Compound  Symmetry  Method  Result
Sr8BiSb5  I-4  r2SCAN+rVV10  ωp 1.72 eV; √⟨v_F²⟩ 2.14 ×10⁵ m/s; ρ·λ 40.6 ×10⁻¹⁶ Ω m²
Zr3TiN  C2/m  r²SCAN  ωp 2.25 eV; √⟨v_F²⟩ 2.25 ×10⁵ m/s; ρ·λ 25.1 ×10⁻¹⁶ Ω m²; smallest principal plasma frequency 1.51 eV; largest intraband plasma frequency 2.81 eV; ρλ along the most favorable axis 17.2 ×10⁻¹⁶ Ω m²
Sr2YRh4Sn3  P-4m2  r²SCAN  ωp 2.84 eV; √⟨v_F²⟩ 3.87 ×10⁵ m/s; ρ·λ 24.1 ×10⁻¹⁶ Ω m²; smallest principal plasma frequency 2.12 eV; largest intraband plasma frequency 3.14 eV; ρλ along the most favorable axis 19.6 ×10⁻¹⁶ Ω m²
Ca2Rh3PtSn4  P-4m2  r²SCAN  ωp 3.86 eV; √⟨v_F²⟩ 4.54 ×10⁵ m/s; ρ·λ 16.0 ×10⁻¹⁶ Ω m²; smallest principal plasma frequency 2.98 eV; largest intraband plasma frequency 4.24 eV; ρλ along the most favorable axis 13.3 ×10⁻¹⁶ Ω m²
MoPdP2  P63/mmc  r²SCAN  ωp 3.19 eV; √⟨v_F²⟩ 4.89 ×10⁵ m/s; ρ·λ 24.9 ×10⁻¹⁶ Ω m²; smallest principal plasma frequency 2.99 eV; largest intraband plasma frequency 3.56 eV; ρλ along the most favorable axis 21.4 ×10⁻¹⁶ Ω m²
ZrPd6Ag  P4/mmm  r²SCAN  ωp 4.38 eV; √⟨v_F²⟩ 4.27 ×10⁵ m/s; ρ·λ 13.2 ×10⁻¹⁶ Ω m²; smallest principal plasma frequency 3.89 eV; largest intraband plasma frequency 4.61 eV; ρλ along the most favorable axis 12.4 ×10⁻¹⁶ Ω m²
BaPdPtGa5  Imm2  r²SCAN  ωp 4.81 eV; √⟨v_F²⟩ 7.71 ×10⁵ m/s; ρ·λ 17.8 ×10⁻¹⁶ Ω m²; smallest principal plasma frequency 3.97 eV; largest intraband plasma frequency 5.64 eV; ρλ along the most favorable axis 13.2 ×10⁻¹⁶ Ω m²
Mg4Al3  P63/m  r²SCAN  ωp 6.71 eV; √⟨v_F²⟩ 8.71 ×10⁵ m/s; ρ·λ 10.4 ×10⁻¹⁶ Ω m²; smallest principal plasma frequency 6.65 eV; largest intraband plasma frequency 6.83 eV; ρλ along the most favorable axis 9.74 ×10⁻¹⁶ Ω m²